Calculated properties

With PET-OMat-S (machine-learned potential), we obtain for RbLiAg2Se2 [C2/m] an enthalpy of formation of -0.7 eV/atom.

With r2SCAN, we obtain for La2Zn5In3 [Ibam] an enthalpy of formation of -0.5 eV/atom.